{"formula": "La10Ge3Te3", "sg": "P-62m", "xc": "r²SCAN", "nearest neighbours (La–Ge) [Å]": 3.14, "nearest neighbours (La–La) [Å]": 3.19, "nearest neighbours (La–Te) [Å]": 3.19}
{"formula": "ZnSc₂VO₆", "sg": "P1, #1", "xc": "r2SCAN+U", "nearest neighbours (V–O) [Å]": 1.77, "nearest neighbours (Zn–O) [Å]": 1.97, "nearest neighbours (Sc–O) [Å]": 2.04}
{"formula": "LaCoPd2Ga4", "sg": "R-3m", "xc": "r²SCAN", "nearest neighbours (Co–Ga) [Å]": 2.52, "nearest neighbours (Pd–Ga) [Å]": 2.56, "nearest neighbours (La–Ga) [Å]": 3.13}
{"formula": "Ag₆MnCl₁₂", "sg": "R3̄, #148", "xc": "r2SCAN+U+rVV10", "nearest neighbours (Mn–Cl) [Å]": 2.43, "nearest neighbours (Ag–Cl) [Å]": 2.46}
{"formula": "Y2CoIrB2N2", "sg": "P-4m2", "xc": "r²SCAN", "nearest neighbours (B–N) [Å]": 1.51, "nearest neighbours (Co–B) [Å]": 2.14, "nearest neighbours (Ir–B) [Å]": 2.14, "nearest neighbours (Y–N) [Å]": 2.32}
{"formula": "Mn₂Pd₇Au₂", "sg": "Imm2, #44", "xc": "r²SCAN", "nearest neighbours (Mn–Pd) [Å]": 2.60, "nearest neighbours (Pd–Au) [Å]": 2.71, "nearest neighbours (Pd–Pd) [Å]": 2.73}
{"formula": "ordered Hf₁.₅Zr₀.₅C", "sg": "R3̄m, #166", "xc": "r²SCAN", "nearest neighbours (Hf–C) [Å]": 2.26, "nearest neighbours (Zr–C) [Å]": 2.30}
{"formula": "Pu₃Br₃F₅", "sg": "P6̄2m, #189", "xc": "r2SCAN+U", "nearest neighbours (Pu–F) [Å]": 2.38, "nearest neighbours (Pu–Br) [Å]": 2.91}
{"formula": "GeI₃Br₄", "sg": "Amm2, #38", "xc": "r2SCAN+rVV10", "nearest neighbours (Ge–Br) [Å]": 2.28, "nearest neighbours (I–I) [Å]": 2.91}
{"formula": "ScCuSi", "sg": "P2₁/m, #11", "xc": "r²SCAN", "nearest neighbours (Cu–Si) [Å]": 2.39, "nearest neighbours (Sc–Si) [Å]": 2.72}
{"formula": "BaPt(PO₄)₂", "sg": "C2/m, #12", "xc": "r²SCAN", "nearest neighbours (P–O) [Å]": 1.51, "nearest neighbours (Pt–O) [Å]": 1.98, "nearest neighbours (Ba–O) [Å]": 2.77}
{"formula": "La₂AlSn₂", "sg": "Immm, #71", "xc": "r²SCAN", "nearest neighbours (Al–Sn) [Å]": 2.87, "nearest neighbours (La–Sn) [Å]": 3.33}
{"formula": "ErHBr₂", "sg": "R3m, #160", "xc": "r2SCAN+rVV10", "nearest neighbours (Er–H) [Å]": 2.17, "nearest neighbours (Er–Br) [Å]": 2.88}
{"formula": "Rb₃PaNp₂Te₆", "sg": "C2/m, #12", "xc": "r2SCAN+rVV10", "nearest neighbours (Pa–Te) [Å]": 3.15, "nearest neighbours (Np–Te) [Å]": 3.18, "nearest neighbours (Rb–Te) [Å]": 3.61}
{"formula": "MnNi6Al5", "sg": "Cmmm", "xc": "r²SCAN", "nearest neighbours (Ni–Al) [Å]": 2.46, "nearest neighbours (Mn–Ni) [Å]": 2.50}
{"formula": "ErPtAl", "sg": "Pnma, #62", "xc": "r²SCAN", "nearest neighbours (Pt–Al) [Å]": 2.58, "nearest neighbours (Er–Pt) [Å]": 2.82}
{"formula": "NaLaP₂O₇", "sg": "Pnma, #62", "xc": "r²SCAN", "nearest neighbours (P–O) [Å]": 1.51, "nearest neighbours (Na–O) [Å]": 2.29, "nearest neighbours (La–O) [Å]": 2.40}
{"formula": "Zr₃Co₆P₅", "sg": "Pmmn, #59", "xc": "r²SCAN", "nearest neighbours (Co–P) [Å]": 2.18, "nearest neighbours (Zr–P) [Å]": 2.74}
{"formula": "Cs3Sb2", "sg": "C2/c", "xc": "r2SCAN+rVV10", "nearest neighbours (Sb–Sb) [Å]": 2.77, "nearest neighbours (Cs–Sb) [Å]": 3.80, "nearest neighbours (Cs–Cs) [Å]": 3.97}
{"formula": "Ba₃SiS₅", "sg": "Pnma, #62", "xc": "r2SCAN+rVV10", "nearest neighbours (Si–S) [Å]": 2.10, "nearest neighbours (Ba–S) [Å]": 3.07}
{"formula": "RaYbAgSe3", "sg": "Cmcm", "xc": "r2SCAN+rVV10", "nearest neighbours (Ag–Se) [Å]": 2.60, "nearest neighbours (Yb–Se) [Å]": 2.86, "nearest neighbours (Ra–Se) [Å]": 3.33}
{"formula": "Ba₃Ag₉In₂", "sg": "Immm, #71", "xc": "r²SCAN", "nearest neighbours (Ag–Ag) [Å]": 2.84, "nearest neighbours (Ag–In) [Å]": 2.89, "nearest neighbours (Ba–Ag) [Å]": 3.40}
{"formula": "CuIn₅S₈", "sg": "P4̄2m, #111", "xc": "r²SCAN", "nearest neighbours (Cu–S) [Å]": 2.31, "nearest neighbours (In–S) [Å]": 2.44}
{"formula": "TaIrZn₂", "sg": "Pmmn, #59", "xc": "r²SCAN", "nearest neighbours (Zn–Zn) [Å]": 2.54, "nearest neighbours (Ta–Ir) [Å]": 2.57}